DFT results

| crystal | space group | theory | remark | result |
|---|---|---|---|---|
| Tl2CeInCl6 | P21/c | r2SCAN+U | - | conventional cell volume 661.6 Å³; number of formula units Z 2 |
| Sc5Ga3 | P4/mmm | MACE-MPA-0 (machine-learned potential) | doubtful: it relaxed to a cell whose proportions differ from the given one's by over 8% | cell volume (Z = 1) 166.0 Å³; volume per atom 20.75 Å³ |
| YAlO3 | R32 | PBEsol | - | conventional cell volume (hexagonal axes) 339.3 Å³; number of formula units Z 6; volume per atom 11.31 Å³ |
| Ga2Al3PSb4 | R3m | PBEsol | - | volume of the unit cell (hexagonal axes) 813.6 Å³; number of atoms in the cell 30 |
| SrSi2 | P4132 | PET-OMat-S (machine-learned potential) | - | conventional cell volume 282.3 Å³; number of formula units Z 4 |
| Pb7ZnTe8 | Pmmm | r²SCAN | - | volume of the unit cell 536.2 Å³; number of atoms in the cell 16; volume per atom 33.51 Å³ |
| Rb3NbS2Te2 | Fmm2 | HSE06 | - | cell volume (32 atoms) 1272 Å³ |
| BaAg2GeS4 | I222 | r²SCAN | - | unit cell volume 383.0 Å³; number of atoms in the cell 16 |